Q: What does rev-vdW-DF2 give for Zr3S2Se4 [P-3m1]?
A: The volume of the unit cell is 217.9 Å³ and the number of formula units Z is 1.

Task: estimate the r²SCAN+rVV10 result for Y3Se2S [Immm].
Answer: volume of the unit cell 273.2 Å³ and number of atoms in the cell 12

Q: What does r²SCAN+rVV10 give for Zn4PbGeO8 [F-43m]?
A: The volume of the unit cell is 625.5 Å³, the number of atoms in the cell is 56 and the volume per atom is 11.17 Å³.

Task: estimate the vdW-DF-cx result for Na2B8O13 [P21/c].
Answer: volume of the unit cell 970.6 Å³ and number of formula units Z 4

Task: estimate the AM05 result for In3PAsSb [C2221].
Answer: volume of the unit cell (Z = 4) 705.1 Å³

Task: estimate the r²SCAN+rVV10 result for LaBiZnO4 [C2/c].
Answer: volume of the unit cell (56 atoms) 888.2 Å³

Q: What does DFT (LDA) give for β-Zr [Im-3m]?
A: The volume of the unit cell is 42.52 Å³, the number of atoms in the cell is 2 and the volume per atom is 21.26 Å³.

Task: estimate the rev-vdW-DF2 result for Ti6Si2CF6 [P-31m].
Answer: volume of the unit cell 214.5 Å³ and number of atoms in the cell 15